Simulation summary

formula  space group  case  theory  result
Pb2CuS3  Immm  -  MS-B86bl  formation energy -0.21 eV per atom
MnGeP2  I-42d  -  HSE06  calculated band gap 1.83 eV
HfZr5N5  C2/m  -  isotropic Eliashberg theory in r2SCAN  superconducting temperature by isotropic Eliashberg theory 4.6 K
Cd2SnSiP4  I-4  +1.2% biaxial strain in the (110) plane  mBEEF  energy relative to the unstrained cell 2.638 meV/atom; mean in-plane stress, positive in tension 1.651 GPa